crystal  symmetry  functional  cell volume (Z = 4) [Å³]
ZnSc2O4  Pnma  r²SCAN  334.0